Calculated properties

CdKGe [P21/c]
functional: r2SCAN
magnetic moment: 0.00 μB/formula unit

CaBiGe(OH)Se3 [C2/m]
functional: r2SCAN+rVV10
magnetic moment: 0.00 μB/formula unit

AlVO3 [R32]
functional: SCAN
remark: other calculations of this phase find no net moment
magnetic moment: 2.0 μB/formula unit

Cu8Mg3Li [R3m]
functional: r2SCAN
magnetic moment: 0.00 μB/formula unit

W17Zn18CuN36 [P3m1]
functional: r2SCAN
remark: the magnetic order is undecided
magnetic moment: 1.00 μB/formula unit

La3V4O12 [Im-3]
functional: PBE
magnetic moment: 0.00 μB/formula unit

MoNb2Sb [P42/mmc]
functional: r2SCAN
magnetic moment: 0.00 μB/formula unit

Rb2Pb4O7 [P-1]
functional: HSE06
magnetic moment: 0.00 μB/formula unit

ReW2TaSe8 [Pmm2]
functional: r2SCAN
magnetic moment: 0.39 μB/formula unit

Zn3Pd7 [P4/mmm]
functional: LDA
magnetic moment: 0.00 μB/formula unit

Pt5Pd [Cmmm]
functional: r2SCAN
magnetic moment: 0.98 μB/formula unit

AlBi3Si6O18 [P3]
functional: r2SCANh
magnetic moment: 0.00 μB/formula unit

Au2AlFeO4 [R-3m]
functional: PBEsol
remark: another spin order may be lower
magnetic moment: 1.00 μB/formula unit

ZrNbMoN5 [Pnma]
functional: r2SCAN
magnetic moment: 0.00 μB/formula unit

Ru3YSi2 [P6/mmm]
functional: r2SCAN
remark: the magnetic order is undecided
magnetic moment: 0.88 μB/formula unit

Hf2CaN3 [P-3m1]
functional: r2SCAN+rVV10
magnetic moment: 0.00 μB/formula unit

WK2O4 [P-3m1]
functional: r2SCAN
magnetic moment: 0.00 μB/formula unit

CoMo [P4/mmm]
functional: r2SCAN
remark: other calculations of this phase find no net moment
magnetic moment: 1.57 μB/formula unit

Co6V2NbTi3CaNaSb8 [Pm]
functional: r2SCAN
magnetic moment: 0.16 μB/formula unit

FeRhMnHf [F-43m]
functional: LDA
remark: another spin order may be lower
magnetic moment: 4.43 μB/formula unit

CsSbP2O7 [P312]
functional: r2SCAN
magnetic moment: 0.00 μB/formula unit

Cs2VI3F [Immm]
functional: HISS
remark: another spin order may be lower
magnetic moment: 3.00 μB/formula unit

rhombohedral TiF3
functional: vdW-DF3-opt2
magnetic moment: 1.0 μB/formula unit

PaGdO4 [I41/amd]
functional: PBE
magnetic moment: 0.00 μB/formula unit